{"formula": "rhombohedral Sm3Tb5N8", "sg": "No. 166", "xc": "r2SCAN", "E_f [eV per atom]": -1.86}
{"formula": "BaCa3SbTe2Cl", "sg": "Immm", "xc": "PBEsol", "E_f [eV per atom]": -1.60}